{"compound": "zinc-blende InP", "space_group": "F-43m", "method": "PBE", "volume of the unit cell [Å³]": 211.6, "number of atoms in the cell": 8}
{"compound": "VNi", "space_group": "P4/mmm", "method": "PBEsol", "unit cell volume (2 atoms) [Å³]": 22.85}
{"compound": "RbIF", "space_group": "I4/mmm", "method": "HSE06", "unit cell volume [Å³]": 375.4, "number of atoms in the cell": 12}
{"compound": "WMoRuPt", "space_group": "Ama2", "method": "PBEsol", "conventional cell volume [Å³]": 238.8, "number of atoms in the cell": 16}
{"compound": "SbNbS4", "space_group": "P-6m2", "method": "LDA", "cell volume V (6 atoms) [Å³]": 116.5}
{"compound": "TaAl2", "space_group": "P6_422", "method": "HSE06", "cell volume V [Å³]": 150.2, "number of formula units Z": 3, "volume per atom [Å³]": 16.69}
{"compound": "bct Sn", "space_group": "I4/mmm", "method": "PBEsol", "cell volume V [Å³]": 52.31, "number of atoms in the cell": 2, "volume per atom [Å³]": 26.15}
{"compound": "NaYBi2O6", "space_group": "R3", "method": "r²SCAN", "unit cell volume (hexagonal axes) [Å³]": 447.4, "number of formula units Z": 3}
{"compound": "Y9Hf10N20", "space_group": "P-3m1", "method": "r²SCAN", "cell volume (Z = 1) [Å³]": 515.2}
{"compound": "MgCd2Hg2Se5", "space_group": "Imm2", "method": "PET-OMAD-S (machine-learned potential)", "cell volume V [Å³]": 559.8, "number of formula units Z": 2}
{"compound": "CdZnSSe", "space_group": "P6_3mc", "method": "PET-OMAD-S+D3(BJ) (machine-learned potential)", "unit cell volume [Å³]": 182.4, "number of formula units Z": 2}
{"compound": "GaAlP2", "space_group": "P2/m", "method": "r2SCAN+D3(BJ)-ATM", "unit cell volume [Å³]": 164.5, "number of atoms in the cell": 8, "volume per atom [Å³]": 20.56}
{"compound": "Ge2TeSe", "space_group": "R-3m", "method": "HSE06+D3", "cell volume V (hexagonal axes, 12 atoms) [Å³]": 275.9, "volume per atom [Å³]": 22.99}
{"compound": "CsHgSbS3", "space_group": "Cmc2_1", "method": "PET-OMat-S (machine-learned potential)", "unit cell volume [Å³]": 759.6, "number of atoms in the cell": 24, "volume per atom [Å³]": 31.65}
{"compound": "MgZn2SSe2", "space_group": "Cmc2_1", "method": "BLYP", "cell volume V [Å³]": 590.5, "number of atoms in the cell": 24, "volume per atom [Å³]": 24.60}
{"compound": "Cu", "space_group": "Fm-3m", "method": "PET-OMat-S (machine-learned potential)", "conventional cell volume [Å³]": 47.13, "number of atoms in the cell": 4, "volume per atom [Å³]": 11.78}
{"compound": "SrS3", "space_group": "Aea2", "method": "r2SCAN+rVV10", "unit-cell volume [Å³]": 393.0, "number of atoms in the cell": 16}
{"compound": "Pd2GeSi", "space_group": "Pm", "method": "PBE", "unit-cell volume (12 atoms) [Å³]": 184.0}
{"compound": "TiAu5", "space_group": "P-62m", "method": "optB88-vdW", "volume of the unit cell [Å³]": 106.9, "number of atoms in the cell": 6}
{"compound": "Al3Sc6InGa2N12", "space_group": "P-1", "method": "rev-vdW-DF2", "remark": "doubtful: the cell isn't fully relaxed", "volume of the unit cell (24 atoms) [Å³]": 253.0}
{"compound": "cubic ZrO2", "space_group": "Fm-3m", "method": "PBE", "cell volume V [Å³]": 133.8, "number of atoms in the cell": 12}
{"compound": "Cs2MgTiTe4", "space_group": "I-42m", "method": "LDA", "unit cell volume [Å³]": 569.8, "number of formula units Z": 2}
{"compound": "PdAg", "space_group": "Pmmn", "method": "LDA", "unit-cell volume [Å³]": 60.13, "number of formula units Z": 2}
{"compound": "TaW3", "space_group": "Immm", "method": "r²SCAN", "unit cell volume [Å³]": 130.6, "number of formula units Z": 2}